Calculated properties

compound & space group & case & theory & remark & result \\
\hline
NaMnSe2 (sodium manganese selenide) & I-4m2, no. 119 & - & DFT-PBEsol & - & lowest zone-center optical phonon frequency (negative if imaginary) 65.72 cm-1 \\
Na3Li3V2F12 & R-3c & - & r2SCAN+U & - & bulk modulus B 48 GPa \\
magnesium tin nitride & I-42d, no. 122 & mobile holes (h⁺) & r2SCAN with spin–orbit coupling & - & Seebeck coefficient S at T = 300 K and doping concentration 1e+18 cm⁻³ 693 μV K⁻¹; Seebeck coefficient S at T = 300 K and doping concentration 1e+19 cm⁻³ 495 μV K⁻¹; Seebeck coefficient S at T = 300 K and doping concentration 1e+20 cm⁻³ 299 μV K⁻¹; Seebeck coefficient S at T = 300 K and doping concentration 1e+21 cm⁻³ 122 μV K⁻¹ \\
CsNiO2 & I-42d & - & DFT-r2SCAN & - & volumetric mass density 5.30 g/cc; energy relative to competing phases 95 meV atom⁻¹; cohesive energy 3.99 eV per atom \\
BaPt2Au & R-3m & - & DFT-r2SCAN & - & partial DOS of Ba 5d states at E_F per eV and Ba atom 0.18; partial DOS of Pt 5d states at E_F per eV and Pt atom 0.59; partial DOS of Au 5d states at E_F per eV and Au atom 0.24 \\
orthorhombic Mo5TeO16 (001) surface & - & - & DFT-r2SCAN & may be polar & E_surf 0.27 J/m^2 \\
intermetallic Pd3Pt2Cu & P4/mmm, no. 123 & - & DFT-r2SCAN & - & abs(m_spin) on Pt (SOC) 0.15 μ_B; net spin moment with SOC 0.64 μB per formula unit \\
LuMoO4 (lutetium molybdenum oxide) & C2/c, no. 15 & (110) slab, terminated by LuO over O & r2SCAN+U & - & local magnetic moment of the topmost Mo atoms 0.47 μ_B \\